Calculations on In3 Ni2 (P3̄m1) with DFT-r2SCAN yield a DOS within ~0.2 eV of E_F of 0.315 states/eV per atom.

With vdW-DF-C09, we obtain for Ag1 F4 Ni1 (C2/m) (in the unit cell of PdAgF₄) a DOS within ~0.2 eV of E_F of 0.374 states/eV per atom, an electron spin polarization in an energy window around E_F of -46.84 % and a highest spin moment of any atom of 0.788 Bohr magnetons.